Cd(C2H6OS)2(SCN)2 in P-1 / r²SCAN+rVV10 / unit cell volume (27 atoms): 322.1 Å³ / volume per atom: 11.93 Å³
Fe2Co2Al in R-3m / r²SCAN / volume of the conventional unit cell (hexagonal axes, 15 atoms): 174.1 Å³
Ti3Ge in Pm-3n / LDA / conventional cell volume: 119.8 Å³ / number of formula units Z: 2
Cu4La5Ni8 in I-4m2 / r²SCAN / conventional cell volume (34 atoms): 580.7 Å³
H2OY2 in P-3m1 / r²SCAN / cell volume V (Z = 1): 61.45 Å³ / volume per atom: 12.29 Å³
PdGaF7 in C2 / r²SCAN+rVV10 / volume of the conventional unit cell: 1663 Å³ / number of atoms in the cell: 144
C5Si4Ti in I-4m2 / r²SCAN / unit-cell volume: 217.6 Å³ / number of atoms in the cell: 20 / volume per atom: 10.88 Å³
Hf3Se in Cmcm / r²SCAN / volume of the conventional unit cell: 319.8 Å³ / number of atoms in the cell: 16
La3Be2Ga3WO14 in P321 / PBEsol / unit cell volume: 281.3 Å³ / number of formula units Z: 1 / volume per atom: 12.23 Å³
Cd3Cu3S2Se4 in P-3m1 / HSE06 / unit-cell volume: 227.1 Å³ / number of atoms in the cell: 12
InLa2Sn2 in Immm / r²SCAN / cell volume V (20 atoms): 608.6 Å³ / volume per atom: 30.43 Å³
MoP4Ta2W in Pmm2 / r²SCAN / cell volume: 120.8 Å³ / number of atoms in the cell: 8 / volume per atom: 15.10 Å³
AgCrF6K2 in Fm-3m / PBE+U / volume of the unit cell (40 atoms): 657.6 Å³
CoRuW in Imm2 / optB88-vdW / unit cell volume: 81.11 Å³ / number of atoms in the cell: 6
ZrMnCoSn in F-43m / r²SCAN / volume of the conventional unit cell (16 atoms): 242.1 Å³
TiNi5Cu2 in I4/mmm / EAM (force field) / volume of the unit cell: 187.9 Å³ / number of atoms in the cell: 16
Li4PoTe in P4/mmm / PBEsol+SOC / cell volume (6 atoms): 141.6 Å³
AcBiOTe2 in R-3m / r²SCAN+rVV10 / unit-cell volume (hexagonal axes): 899.4 Å³ / number of atoms in the cell: 30
Ce4HfN8Sr2 in I4/mmm / r²SCAN / unit cell volume (Z = 2): 498.6 Å³
Fe3Ni7 in C2/m / MEAM (force field) / unit cell volume (20 atoms): 225.7 Å³
BaCuFeGa5 in C2/m / HSE06 (remark: doubtful) / unit cell volume (Z = 4): 622.8 Å³
FeMnPt6 in P4/mmm / SevenNet-l3i5 (machine-learned potential) / volume of the conventional unit cell (8 atoms): 118.5 Å³ / volume per atom: 14.82 Å³
Al5As3P2 in I-4m2 / r²SCAN+D4 / cell volume (20 atoms): 433.4 Å³ / volume per atom: 21.67 Å³
Cu4NiS4 in I4/m / r²SCAN / volume of the unit cell (Z = 2): 299.5 Å³ / volume per atom: 16.64 Å³
Al12Mg16V in R3m / r²SCAN / volume of the unit cell (hexagonal axes): 1691 Å³ / number of formula units Z: 3
BaHgMg in P4/nmm / r²SCAN / unit cell volume (Z = 2): 195.3 Å³
Sc6Ag5Ga in Cmmm / r²SCAN / unit cell volume: 474.2 Å³ / number of formula units Z: 2
LaRuSc in P4/nmm / r²SCAN / cell volume V (Z = 2): 140.5 Å³
coloradoite (HgTe) / AM05 / volume of the conventional unit cell: 282.2 Å³ / number of formula units Z: 4
Li3MgNbO5 in Cm / r²SCAN+U / volume of the unit cell: 185.6 Å³ / number of formula units Z: 2 / volume per atom: 9.280 Å³
Mg2Ga2Se3Te2 in P-3m1 / r²SCAN+D3(BJ) / cell volume: 231.5 Å³ / number of atoms in the cell: 9
F7LaSr2 in P3m1 / r²SCAN / conventional cell volume: 148.3 Å³ / number of formula units Z: 1 / volume per atom: 14.83 Å³